Calculated properties

## MgSc2O4 [Cmce]
SevenNet-0 (machine-learned potential) results
unit cell volume: 333.2 Å³
number of formula units Z: 4
volume per atom: 11.90 Å³

## ScInNb$_{2}$S$_{4}$Se$_{4}$ [Cm, no. 8]
PBE+D3(BJ) results
unit-cell volume (Z = 2): 528.8 Å³
volume per atom: 22.03 Å³

## antimony oxysulfide [C2/m, no. 12]
HSE06+D3 results
unit cell volume: 437.4 Å³
number of formula units Z: 4
volume per atom: 21.87 Å³

## Ag$_{4}$Ge$_{2}$S$_{4}$TeSe [Cm, no. 8]
GGA-PBEsol results
unit cell volume: 564.7 Å³
number of formula units Z: 2

## Pb2ZnSnTe4 [P4/mmm]
SOGGA results
cell volume V: 239.2 Å³
number of formula units Z: 1

## B2 ruthenium monosilicide
GGA-PBE results
cell volume V (2 atoms): 25.31 Å³

## ZrNbO$_{4}$F [P222$_{1}$, no. 17]
r²SCAN results
unit cell volume (Z = 2): 186.6 Å³
volume per atom: 13.33 Å³

## mercury indium sulfide [I-4, no. 82]
r2SCAN+rVV10 results
conventional cell volume (14 atoms): 356.3 Å³

## Rb2Pt2Sn [P-3m1]
r²SCAN results
unit cell volume (Z = 1): 201.6 Å³

## Zr$_{3}$MoN$_{6}$ [P2$_{1}$, no. 4]
r²SCAN results
unit-cell volume: 252.4 Å³
number of atoms in the cell: 20

## VNiGe [P-62m]
SevenNet-l3i5 (machine-learned potential) results
unit-cell volume (Z = 3): 118.3 Å³

## Na$_{2}$Zn$_{3}$(SeO$_{3}$)$_{4}$ [C2/c, no. 15]
LAK results
cell volume: 1208 Å³
number of atoms in the cell: 84